Simulation summary

Calculations on MnAlCl5 (C2/c) with r2SCAN+U+rVV10 yield a closest Al–Cl contact distance of 2.15 angstrom and a closest Mn–Cl contact distance of 2.43 angstrom. Calculations on Mg8In3Sn2 (Cmmm) with r2SCAN yield a closest Mg–Sn contact distance of 2.90 angstrom and a closest Mg–In contact distance of 2.96 angstrom. Calculations on Y4Ti2Nb2O15 (Imm2) with r2SCAN yield a closest Nb–O contact distance of 1.94 angstrom, a closest Ti–O contact distance of 1.98 angstrom and a closest Y–O contact distance of 2.15 angstrom. With r2SCAN, we obtain for Sc5Ni3 (P6_3/mcm) a closest Sc–Ni contact distance of 2.72 angstrom. Calculations on Ti4IrSb2 (I4/mcm) with r2SCAN yield a minimum Ir–Ir interatomic distance of 2.54 angstrom, a closest Ti–Ir contact distance of 2.64 angstrom and a closest Ti–Sb contact distance of 2.83 angstrom. With r2SCAN+U, we obtain for Cu2AsO4 (I4_1/amd) a closest As–O contact distance of 1.71 angstrom and a closest Cu–O contact distance of 2.02 angstrom. With r2SCAN+rVV10, we obtain for Ba2NiPt (R3m) a closest Ni–Pt contact distance of 2.51 angstrom, a closest Ba–Ni contact distance of 3.24 angstrom and a closest Ba–Pt contact distance of 3.24 angstrom. With r2SCAN, we obtain for K4MgPu3O12 (Im-3m) a closest Pu–O contact distance of 1.95 angstrom, a closest Mg–O contact distance of 2.23 angstrom and a closest K–O contact distance of 2.96 angstrom. With r2SCAN, we obtain for YCo4Ge2 (P42/mnm) a closest Co–Ge contact distance of 2.40 angstrom and a closest Y–Ge contact distance of 2.87 angstrom. Calculations on Ba2AgF8 (Immm) with r2SCAN yield a closest Ag–F contact distance of 1.94 angstrom, a minimum F–F interatomic distance of 2.01 angstrom and a closest Ba–F contact distance of 2.65 angstrom. Calculations on La3Y7 (C2/m) with r2SCAN yield a minimum Y–Y interatomic distance of 3.31 angstrom and a closest La–Y contact distance of 3.45 angstrom. Calculations on Ba3Pd4Al4 (Cmcm) with r2SCAN yield a closest Pd–Al contact distance of 2.50 angstrom and a closest Ba–Pd contact distance of 3.35 angstrom. With r2SCAN, we obtain for Mg2Rh2Ga3 (C2/m) a closest Rh–Ga contact distance of 2.45 angstrom and a closest Mg–Rh contact distance of 2.71 angstrom. Calculations on Nb12PdGa3 (Pmmm) with r2SCAN yield a minimum Nb–Nb interatomic distance of 2.48 angstrom, a closest Nb–Ga contact distance of 2.86 angstrom and a closest Nb–Pd contact distance of 2.87 angstrom. With r2SCAN+rVV10, we obtain for C29H29NO8S2 (P1) a closest C–H contact distance of 1.08 angstrom, a closest C–O contact distance of 1.21 angstrom, a minimum C–C interatomic distance of 1.38 angstrom, a closest O–S contact distance of 1.43 angstrom and a closest C–N contact distance of 1.44 angstrom. With r2SCAN, we obtain for Pd3CrSe4 (P-43m) a closest Cr–Se contact distance of 2.33 angstrom and a closest Pd–Se contact distance of 2.45 angstrom. With r2SCAN, we obtain for CsNO2 (P3_121) a closest N–O contact distance of 1.26 angstrom and a closest Cs–O contact distance of 3.09 angstrom. With r2SCAN+rVV10, we obtain for Y2AgBi4 (P-4m2) a closest Ag–Bi contact distance of 2.78 angstrom, a minimum Bi–Bi interatomic distance of 3.20 angstrom and a closest Y–Ag contact distance of 3.23 angstrom. With r2SCAN, we obtain for SrRuSn3 (I4mm) a closest Ru–Sn contact distance of 2.53 angstrom and a closest Sr–Sn contact distance of 3.50 angstrom. With r2SCAN, we obtain for KBiZn4O7 (P63mc) a closest Zn–O contact distance of 1.93 angstrom, a closest Bi–O contact distance of 2.13 angstrom and a closest K–O contact distance of 3.11 angstrom. Calculations on Sc2NiSi3 (Fmmm) with r2SCAN yield a closest Ni–Si contact distance of 2.16 angstrom and a closest Sc–Si contact distance of 2.89 angstrom. With r2SCAN, we obtain for Np2AmO6 (P-3m1) a closest Np–O contact distance of 2.24 angstrom and a closest Am–O contact distance of 2.37 angstrom. Calculations on HfNbCAs (P-3m1) with r2SCAN yield a closest Nb–C contact distance of 2.25 angstrom, a closest Hf–C contact distance of 2.31 angstrom and a closest Nb–As contact distance of 2.66 angstrom. With r2SCAN, we obtain for Ca2CuF8 (C2/m) a closest Cu–F contact distance of 1.74 angstrom and a closest Ca–F contact distance of 2.23 angstrom. Calculations on Zr6Al2P (P-62m) with r2SCAN yield a closest Zr–P contact distance of 2.67 angstrom and a closest Zr–Al contact distance of 2.87 angstrom. Calculations on Cd2RhO4 (Pbam) with r2SCAN yield a closest Rh–O contact distance of 1.99 angstrom and a closest Cd–O contact distance of 2.27 angstrom. With r2SCAN, we obtain for CrFeCo2 (P4/mmm) a minimum Co–Co interatomic distance of 2.52 angstrom and a closest Cr–Fe contact distance of 2.52 angstrom. With r2SCAN+rVV10, we obtain for Ba2ScInSe5 (Cmc2_1) a closest In–Se contact distance of 2.52 angstrom, a closest Sc–Se contact distance of 2.59 angstrom and a closest Ba–Se contact distance of 3.24 angstrom. With r2SCAN, we obtain for Th(SeO3)2 (P2_1/c) a closest Se–O contact distance of 1.68 angstrom and a closest Th–O contact distance of 2.33 angstrom. Calculations on K2SrI2Cl2 (I4/mmm) with r2SCAN+rVV10 yield a closest Sr–Cl contact distance of 2.76 angstrom, a closest Sr–I contact distance of 3.21 angstrom and a closest K–I contact distance of 3.46 angstrom. Calculations on InGa2Bi2 (P4/mbm) with r2SCAN+rVV10 yield a minimum Ga–Ga interatomic distance of 3.02 angstrom, a closest Ga–Bi contact distance of 3.06 angstrom and a closest In–Ga contact distance of 3.21 angstrom. With r2SCAN, we obtain for Ti2TaFe3 (P4/mmm) a closest Ti–Fe contact distance of 2.58 angstrom and a closest Ta–Fe contact distance of 2.60 angstrom.